Calculated properties

We ran SevenNet-0 (machine-learned potential) on WAs (I41md) and found that its cell volume is 132.8 Å³, its number of atoms in the cell is 8 and its volume per atom is 16.60 Å³.